Simulation summary

Compound	Symmetry	Theory	DOS at the Fermi level [per eV per atom]
SrPd3Si	P4/nmm, #129	r²SCAN	0.33
WCoRu	Ima2	r²SCAN	0.81
La2AgAl3	Fmmm, #69	r²SCAN	0.76
SrRh2Sb2	P4/nmm, #129	r²SCAN	0.50
Th3Au2Si4	C2/m	r²SCAN	0.26
La6Ir3Cu	P2_1/m, #11	r²SCAN	0.62
Y2AuGe	Amm2, #38	r²SCAN	0.31
RuCuZn	P4/nmm, #129	r²SCAN	0.50
Sc12Ni6Al	Im-3, #204	r²SCAN	0.91
La2PbSe	I4_1/amd, #141	r2SCAN+rVV10	0.21
SrRuSn4	I4/mcm, #140	r²SCAN	0.34
BaIn4Sn3	P4/mmm	r²SCAN	0.31
Pd2Pt5Sn	Pbam, #55	r²SCAN	0.78
Ni7GaSi2	I4/mmm, #139	r²SCAN	0.34
Rh6PdPt	C2/m, #12	r²SCAN	1.38
Zr3Ru2Pt	P4/mmm	r²SCAN	0.64